* Fr2SCl6 [#225]: r²SCAN+rVV10 electron density-of-states effective mass 1.8 m_0, conduction-band effective DOS at 300 K 5.8e+19 cm⁻³, CB1–CB2 separation 0.70 eV, effective mass of holes 3.1 m_0, valence band DOS mass 10 m_0, effective density of states in the valence band at 300 K 8e+20 cm⁻³
* rubidium nickel tribromide [#194]: r²SCAN+U+rVV10 C11 40.0 GPa, C12 13.4 GPa, C13 7.8 GPa, C33 53.0 GPa, C44 0.9 GPa
* CuInGeSe4 [I-4], Nd on In's site, in the growth that favours it most: r²SCAN+rVV10 with HSE06 band edges defect formation energy at the valence band maximum (q = 0) 1.81 eV, defect formation energy at the valence band maximum (q = -1) 3.54 eV, defect formation energy at the valence band maximum (q = -2) 4.90 eV
* SrGe3S4 [#6]: r2SCAN meta-GGA strontium electric field gradient (V_zz) -5.04 ×10²¹ V/m², Sr-site field-gradient asymmetry parameter 0.53, absolute value of the nuclear quadrupole coupling constant of strontium 37.2 MHz, highest ν_NQR(Sr) 6.06 MHz
* crystalline IrNi/Al2O3 stack, with 2 interfacial O atoms per nm²: r2SCAN meta-GGA (remark: a learned potential made the glass; this method failed its lab check) WF_eff 5.336 eV
* BiSrO2Br [#63]: HSE06 hybrid DFT high-frequency dielectric constant 3.98, refractive index n 1.99, n_max − n_min 0.150, sub-gap reflectivity R 0.110, electronic dipole polarizability 12.6 Å³ per formula unit
* GaZnSr [#12]: r2SCAN meta-GGA average Bader volume per Sr atom 19.9 Å^3, average Bader volume per Zn atom 23.9 Å^3, average Bader volume per Ga atom 26.8 Å^3
* FeV2O6 [P1]: HSE06 hybrid DFT theoretical E_gap 1.3 eV